{"compound": "Mo3Ta3N4", "space_group": "P4mm, no. 99", "method": "DFT-PBEsol", "cell volume (Z = 1) [Å³]": 113.8}
{"compound": "Na2HfO3", "space_group": "C2/m", "method": "r2SCAN+rVV10", "cell volume [Å³]": 289.7, "number of formula units Z": 4, "volume per atom [Å³]": 12.07}
{"compound": "RhAsS", "space_group": "P213, no. 198", "method": "DFT-r2SCAN", "cell volume (Z = 4) [Å³]": 196.0, "volume per atom [Å³]": 16.33}
{"compound": "Cu2ScYO2Te2", "space_group": "P4mm, no. 99", "method": "SevenNet-0+D3(BJ) (machine-learned potential)", "cell volume [Å³]": 138.5, "number of atoms in the cell": 8}
{"compound": "calcium magnesium silicide (CaMgSi)", "space_group": "P4/nmm, no. 129", "method": "DFT-HSE06", "cell volume (Z = 2) [Å³]": 140.0, "volume per atom [Å³]": 23.33}
{"compound": "Sr2VO3Cl", "space_group": "Pmmn", "method": "r2SCAN+U+rVV10", "cell volume (Z = 2) [Å³]": 219.4}
{"compound": "Sn2Au2CuAg", "space_group": "Immm, no. 71", "method": "DFT-r2SCAN", "cell volume [Å³]": 230.7, "number of formula units Z": 2}
{"compound": "2H graphite (carbon)", "method": "rVV10", "cell volume (4 atoms) [Å³]": 35.58}